| Formula | Symmetry | Theory | Result |
|---|---|---|---|
| KCu4S3 | P4/mmm | r2SCAN | unscreened plasma energy of free electrons 2.19 eV; least unscreened plasma energy over polarisations 1.14 eV; lowest plasmon 1.02 eV; width of clear window above plasmon 0.24 eV; sunlight absorbed by an opaque piece 76 %; daylight through a 10 nm film 75 % |
| Re<sub>6</sub>CoPd | No. 187 | r2SCAN | unscreened plasma energy of free electrons 4.69 eV; least unscreened plasma energy over polarisations 4.39 eV; lowest plasmon 14.76 eV; sunlight absorbed by an opaque piece 37 %; daylight through a 10 nm film 12 %; width of hyperbolic range 0.00 eV |
| BaCaPd | No. 51 | r²SCAN+rVV10 | unscreened plasma energy of free electrons 2.00 eV; least unscreened plasma energy over polarisations 1.89 eV; lowest plasmon 7.36 eV; plasmonic quality −ε1/ε2 at 633 nm 0.36; sunlight absorbed by an opaque piece 44 %; daylight through a 10 nm film 42 % |
| Y<sub>2</sub>IrAuC | No. 123 | r2SCAN | unscreened plasma energy of free electrons 4.30 eV; least unscreened plasma energy over polarisations 4.18 eV; lowest plasmon 13.89 eV; sunlight absorbed by an opaque piece 48 %; daylight through a 10 nm film 33 %; width of hyperbolic range 0.00 eV |
| Sc<sub>4</sub>AsSe<sub>2</sub>S | No. 10 | r2SCAN | unscreened plasma energy of free electrons 4.00 eV; least unscreened plasma energy over polarisations 3.33 eV; lowest plasmon 18.43 eV; plasmonic quality −ε1/ε2 at 633 nm 0.02; sunlight absorbed by an opaque piece 52 %; daylight through a 10 nm film 69 % |
| Hf2ZnAl2 | C2/m | r2SCAN | unscreened plasma energy of free electrons 3.09 eV; least unscreened plasma energy over polarisations 2.52 eV; lowest plasmon 15.99 eV; sunlight absorbed by an opaque piece 46 %; daylight through a 10 nm film 26 %; width of hyperbolic range 0.00 eV |
| NbMnRhGa | No. 216 | r2SCAN | unscreened plasma energy of free electrons 2.56 eV; lowest plasmon 16.11 eV; sunlight absorbed by an opaque piece 45 %; daylight through a 10 nm film 17 %; mean interband ε2 from 800 to 2500 nm 32 |
| SrMnRuGe<sub>2</sub> | No. 119 | r2SCAN | unscreened plasma energy of free electrons 3.52 eV; least unscreened plasma energy over polarisations 3.10 eV; lowest plasmon 15.48 eV; sunlight absorbed by an opaque piece 52 %; daylight through a 10 nm film 29 %; width of hyperbolic range 0.00 eV |
| YCu<sub>2</sub>As<sub>2</sub>O<sub>4</sub>Te<sub>2</sub> | No. 12 | r2SCAN | unscreened plasma energy of free electrons 2.10 eV; least unscreened plasma energy over polarisations 0.12 eV; lowest plasmon 1.18 eV; width of clear window above plasmon 0.00 eV; sunlight absorbed by an opaque piece 68 % |
| Ca<sub>3</sub>Pt<sub>7</sub>Au<sub>2</sub> | No. 166 | r2SCAN | unscreened plasma energy of free electrons 3.31 eV; least unscreened plasma energy over polarisations 2.78 eV; plasmonic quality −ε1/ε2 at 633 nm 0.38; sunlight absorbed by an opaque piece 37 %; daylight through a 10 nm film 25 %; width of hyperbolic range 0.00 eV |
| BaCu<sub>2</sub>Al<sub>2</sub> | No. 139 | r2SCAN | unscreened plasma energy of free electrons 5.18 eV; least unscreened plasma energy over polarisations 3.67 eV; lowest plasmon 11.06 eV; plasmonic quality −ε1/ε2 at 633 nm 0.34; sunlight absorbed by an opaque piece 36 %; daylight through a 10 nm film 26 % |
| LaMgCu<sub>4</sub>Al<sub>2</sub> | No. 166 | r2SCAN | unscreened plasma energy of free electrons 5.27 eV; least unscreened plasma energy over polarisations 3.58 eV; lowest plasmon 12.74 eV; plasmonic quality −ε1/ε2 at 633 nm 0.25; sunlight absorbed by an opaque piece 34 %; daylight through a 10 nm film 32 % |
| ordered CaMg<sub>0.5</sub>Zn<sub>4.5</sub> | No. 166 | r2SCAN | unscreened plasma energy of free electrons 5.93 eV; least unscreened plasma energy over polarisations 5.76 eV; lowest plasmon 11.84 eV; plasmonic quality −ε1/ε2 at 633 nm 0.85; sunlight absorbed by an opaque piece 23 %; daylight through a 10 nm film 22 % |
| MoPt<sub>2</sub>GeSi<sub>2</sub> | No. 26 | r2SCAN | unscreened plasma energy of free electrons 3.49 eV; least unscreened plasma energy over polarisations 2.59 eV; lowest plasmon 20.42 eV; sunlight absorbed by an opaque piece 54 %; daylight through a 10 nm film 26 %; width of hyperbolic range 0.00 eV |
| Ti<sub>2</sub>NbRh<sub>5</sub> | No. 55 | r2SCAN | unscreened plasma energy of free electrons 2.90 eV; least unscreened plasma energy over polarisations 2.60 eV; lowest plasmon 10.98 eV; sunlight absorbed by an opaque piece 40 %; daylight through a 10 nm film 14 %; width of hyperbolic range 0.00 eV |
| Pd5PtAg6 | Immm | r2SCAN | unscreened plasma energy of free electrons 6.16 eV; least unscreened plasma energy over polarisations 5.78 eV; plasmonic quality −ε1/ε2 at 633 nm 0.51; sunlight absorbed by an opaque piece 33 %; daylight through a 10 nm film 33 %; width of hyperbolic range 0.00 eV |
| La<sub>2</sub>Pd<sub>5</sub>Ag | No. 139 | r2SCAN | unscreened plasma energy of free electrons 4.21 eV; least unscreened plasma energy over polarisations 4.04 eV; lowest plasmon 0.85 eV; width of clear window above plasmon 0.14 eV; sunlight absorbed by an opaque piece 50 %; daylight through a 10 nm film 19 % |
| YPd<sub>4</sub>Sn<sub>6</sub> | No. 121 | r2SCAN | unscreened plasma energy of free electrons 4.02 eV; least unscreened plasma energy over polarisations 3.04 eV; lowest plasmon 13.04 eV; sunlight absorbed by an opaque piece 38 %; daylight through a 10 nm film 21 %; width of hyperbolic range 0.00 eV |
| PdAgAu | No. 12 | r2SCAN | unscreened plasma energy of free electrons 6.23 eV; least unscreened plasma energy over polarisations 5.50 eV; plasmonic quality −ε1/ε2 at 633 nm 0.41; sunlight absorbed by an opaque piece 35 %; daylight through a 10 nm film 28 %; width of hyperbolic range 0.00 eV |
| Mg6GaAl | Amm2 | r2SCAN | unscreened plasma energy of free electrons 6.70 eV; least unscreened plasma energy over polarisations 6.43 eV; lowest plasmon 12.08 eV; plasmonic quality −ε1/ε2 at 633 nm 2.0; sunlight absorbed by an opaque piece 13 %; daylight through a 10 nm film 16 % |
| CaScPt | Pnma | r2SCAN | unscreened plasma energy of free electrons 2.33 eV; least unscreened plasma energy over polarisations 1.96 eV; lowest plasmon 11.32 eV; plasmonic quality −ε1/ε2 at 633 nm 0.32; sunlight absorbed by an opaque piece 48 %; daylight through a 10 nm film 41 % |
| Hf<sub>3</sub>Cu<sub>4</sub>Ga<sub>2</sub> | No. 12 | r2SCAN | unscreened plasma energy of free electrons 3.53 eV; least unscreened plasma energy over polarisations 3.06 eV; lowest plasmon 14.14 eV; plasmonic quality −ε1/ε2 at 633 nm 0.15; sunlight absorbed by an opaque piece 44 %; daylight through a 10 nm film 33 % |
| Pt4GaSb | P4/mmm | r2SCAN | unscreened plasma energy of free electrons 7.01 eV; least unscreened plasma energy over polarisations 6.29 eV; lowest plasmon 17.02 eV; plasmonic quality −ε1/ε2 at 633 nm 0.33; sunlight absorbed by an opaque piece 34 %; daylight through a 10 nm film 26 % |
| TiCoIrGa | No. 216 | r2SCAN | unscreened plasma energy of free electrons 3.14 eV; lowest plasmon 16.96 eV; sunlight absorbed by an opaque piece 52 %; daylight through a 10 nm film 23 %; mean interband ε2 from 800 to 2500 nm 18 |